Simulation summary

Experiment gives Y2PdGe3 (AlB2-derived hexagonal, P6/mmm) a band gap of 0 eV (a metal, no gap). According to r²SCAN, Y2PdGe3 (#191) has a calculated band gap of 0.00 eV.